First-principles data

Within HSE06+BSE, Al5Ga2InN8 (space group No. 6) is found to have a n_BSE(589 nm) of 2.358.
BLaS3 (space group No. 12) was studied in HSE06+BSE, where its n_BSE(589 nm) equals 2.858.